First-principles data

intermetallic SrAu5(11-21) surface (P6/mmm) (terminated by Au over SrAu4 and, on the other side, terminated by SrAu4 over Au) was studied in DFT (r2SCAN), where its mean specific surface energy equals 0.83 J m-2 and its average of the principal surface stresses (mean of both faces, tension positive) equals 1.3 N/m.